1. SnTl2Se2O8 in R-3m: LDA cell volume V (hexagonal axes, Z = 3) 589.5 Å³
2. TiSiO4 in P-421m: GGA-PBE cell volume V (Z = 2) 111.8 Å³